First-principles data

When Sc<sub>5</sub>SbP<sub>4</sub> in Immm is calculated with optB86b-vdW (remark: doubtful: it includes the strain energy of another functional's geometry), the enthalpy of formation is -1.41 eV/atom.
We ran r2SCAN+U shifted to the HSE06 gap on ZnMn<sub>2</sub>(PO<sub>4</sub>)<sub>2</sub>·H<sub>2</sub>O in P2<sub>1</sub>/c and found that its threshold energy for direct absorption of 1 per micrometer is 6.10 eV, its calculated blueshift of the absorption onset from the bandgap is 1.30 eV, its threshold energy for direct absorption of 10 per micrometer is 7.35 eV, its α<sub>dir</sub>(589 nm) is 0.00 per μm and its limiting efficiency of a 0.5-micrometre-thick solar cell based on the direct absorption spectrum is 0.0 %.
We ran r2SCAN+rVV10 on ZnAu<sub>2</sub>GeTe<sub>4</sub> in I-42m and found that its ω<sub>p</sub> is 1.20 eV, its rms band velocity at the Fermi level is 3.85 ×10⁵ m/s, its ρ<sub>0</sub> × λ is 136 ×10⁻¹⁶ Ω m², its minimum plasma frequency is 1.09 eV, its Drude plasma energy (maximum over directions) is 1.25 eV and its electrical resistivity times electron mean free path (ρ·λ) for transport along the best axis is 131 ×10⁻¹⁶ Ω m².
When orthorhombic WP (+1% (010) biaxial strain) is calculated with hybrid DFT (HSE06), the lowest q = 0 optical phonon frequency ν<sub>opt</sub> (minus sign if imaginary) is 122.5 cm-1.
When Ag<sub>2</sub>PtF<sub>6</sub> in R-3 is calculated with r2SCAN+rVV10, the layer thickness d (between outermost atomic centres) is 2.04 Å, the monolayer strain on release from the crystal is 0.5 %, the interlayer spacing in the crystal is 3.84 Å and the shortest distance between atoms in adjacent layers is 2.75 Å.
We ran DFT (r2SCAN) on Ba<sub>7</sub>Ir<sub>12</sub>B<sub>12</sub> in R-3m and found that its interband contribution to ε<sub>2</sub> at 0.5 eV is 26, its interband contribution to ε<sub>2</sub> at 0.75 eV is 17, its interband contribution to ε<sub>2</sub> at 1 eV is 9.8, its interband contribution to ε<sub>2</sub> at 1.25 eV is 7.8, its interband contribution to ε<sub>2</sub> at 1.5 eV is 11 and its interband contribution to ε<sub>2</sub> at 2 eV is 13.
When Cu<sub>2</sub>TiF<sub>8</sub> in C2/m is calculated with r2SCAN+U+rVV10, the magnetization M is 0.00 Bohr magnetons per atom.
When HfNiSi<sub>2</sub> in Cmcm is calculated with MACE-MPA-0 (machine-learned potential), the enthalpy of formation is -0.64 eV/atom.